{"compound": "La3CoIn3Si2", "space_group": "P-62m", "method": "r2SCAN", "electric field gradient (EFG) V_zz at lanthanum nuclei [×10²¹ V/m²]": -4.07, "La quadrupolar asymmetry parameter η_Q": 0.72, "magnitude of the La quadrupole coupling constant [MHz]": 20.3, "highest-frequency La NQR line [MHz]": 4.10, "electric field gradient (EFG) V_zz at cobalt nuclei [×10²¹ V/m²]": 6.49, "Co quadrupolar asymmetry parameter η_Q": 0.00}